First-principles data

compound & symmetry & functional & result \\
\hline
Br₆CeCsLi & P-31c & r2SCAN+rVV10 & energy above the ground-state hull 52 meV/atom; atomisation energy per atom 3.56 eV/atom; mass density 3.60 g/cc \\
GaPt₆Zn₃ & P2₁/m & r2SCAN meta-GGA & 4p-projected electron count per Ga site in the occupied bands 2.2; occupied Ga 4p band center relative to the Fermi level -4.83 eV \\
rocksalt indium monoantimonide & - & DFT (PBEsol) & density of electronic states g(E) within roughly 0.2 eV on either side of the Fermi level 0.614 states/eV per atom; average Fermi velocity 10.24 10⁵ m/s \\
InMgZr₂ & Fm-3m & DFT (PBEsol) & lowest q = 0 optical phonon frequency ν_opt (minus sign if imaginary) 142.0 1/cm \\